First-principles data

CoTi2O4 in I41/a / r²SCAN+U / cell volume V (28 atoms) 313.3 Å³ / volume per atom 11.19 Å³
CdIn2S2Se2 in P-42m, tetragonal / r²SCAN+rVV10 / unit cell volume (14 atoms) 375.5 Å³ / volume per atom 26.82 Å³
Ba5Bi2P in C2/c, monoclinic / r²SCAN+rVV10 / cell volume (32 atoms) 1398 Å³ / volume per atom 43.68 Å³
As2Ga5N2Sb in R3m, rhombohedral / r2SCAN meta-GGA / volume of the unit cell (hexagonal axes) 568.9 Å³ / number of formula units Z 3
ordered In0.25Ga0.25Al0.5P in P-4m2, tetragonal / r2SCAN meta-GGA / cell volume 173.0 Å³ / number of atoms in the cell 8
Cu2O3 in R-3c / r²SCAN+U / volume of the unit cell (hexagonal axes) 282.6 Å³ / number of formula units Z 6
ScTiPt2 in P-1 / r2SCAN meta-GGA / cell volume (Z = 6) 413.0 Å³
Ca7In3N2 in Cmmm, orthorhombic / r2SCAN meta-GGA / unit-cell volume (24 atoms) 589.7 Å³